{"formula": "zinc-blende boron nitride", "case": "Si–vacancy defect pair (Si_B–Vac_B)", "xc": "r²SCAN", "remark": "v_B(-3) may not be converged", "E_bind ((Si_B-Vac_B)⁻² from Si_B⁺¹ + Vac_B⁻³, isolated defects minus complex) [eV]": 2.58}
{"formula": "corundum (aluminium oxide)", "case": "C–Zr defect pair (C_O–Zr_Al)", "xc": "HSE06", "remark": "C_O–Zr_Al(+7) has rearranged away from the named sites; C_O–Zr_Al(+7) may not be converged; the host may rearrange around C_O–Zr_Al(+7); C_O(+6) may not be converged", "E_bind (Fermi level at the valence band maximum, isolated defects minus complex) [eV]": -2.65}
{"formula": "wurtzite gallium(III) nitride", "sg": "P6_3mc, #186", "case": "C–S defect pair (C_N–S_N)", "xc": "r²SCAN", "E_bind ((C_N-S_N)⁺¹ from C_N⁰ + S_N⁺¹, isolated defects minus complex) [eV]": 0.17, "E_bind ((C_N-S_N)⁰ from C_N⁻¹ + S_N⁺¹, isolated defects minus complex) [eV]": 0.47}
{"formula": "α-quartz germanium oxide", "sg": "P3_121, #152", "case": "Y–vacancy defect pair (Y_Ge–Vac_O)", "xc": "HSE06", "remark": "Y_Ge can rearrange into a lower defect", "E_bind ((Y_Ge-Vac_O)⁺¹ from Y_Ge⁻¹ + Vac_O⁺², isolated defects minus complex) [eV]": 2.68}
{"formula": "hexagonal La2O3", "sg": "P-3m1", "case": "Al on La's site next to a vacancy of O", "xc": "r²SCAN", "E_bind ((Al_La-Vac_O)⁺² from Al_La⁰ + Vac_O⁺², isolated defects minus complex) [eV]": 0.45, "E_bind ((Al_La-Vac_O)⁺¹ from Al_La⁰ + Vac_O⁺¹, isolated defects minus complex) [eV]": 0.38, "E_bind ((Al_La-Vac_O)⁰ from Al_La⁰ + Vac_O⁰, isolated defects minus complex) [eV]": 0.15, "E_bind ((Al_La-Vac_O)⁻¹ from Al_La⁻¹ + Vac_O⁰, isolated defects minus complex) [eV]": 0.22}
{"formula": "diamond cubic Si", "sg": "Fd-3m", "case": "C on Si's site next to S on Si's site", "xc": "HSE06", "E_bind (Fermi level at the valence band maximum, isolated defects minus complex) [eV]": 0.11, "E_bind (Fermi level in the middle of the gap, isolated defects minus complex) [eV]": 0.81, "E_bind (Fermi level at the conduction band minimum, isolated defects minus complex) [eV]": 1.14, "E_bind (neutral pair from neutral constituents, isolated defects minus complex) [eV]": 1.14}
{"formula": "baddeleyite-type hafnium dioxide", "case": "S–O defect pair (S_O–O_i)", "xc": "r²SCAN", "remark": "S_O–O_i(+6) has rearranged away from the named sites; S_O–O_i(+6) may not be converged; the host may rearrange around S_O(+6); S_O(+6) may not be converged", "E_bind ((S_O-O_i)⁺⁶ from S_O⁺⁶ + O_i⁰, isolated defects minus complex) [eV]": 3.35}
{"formula": "sinoite (disilicon dinitride oxide)", "case": "F–vacancy defect pair (F_O–Vac_N)", "xc": "PBE0", "remark": "F_O–v_N can rearrange into a lower defect; v_N can rearrange into a lower defect", "E_bind ((F_O-Vac_N)⁺² from F_O⁺¹ + Vac_N⁺¹, isolated defects minus complex) [eV]": -0.49, "E_bind ((F_O-Vac_N)⁻² from F_O⁻¹ + Vac_N⁻¹, isolated defects minus complex) [eV]": 0.03}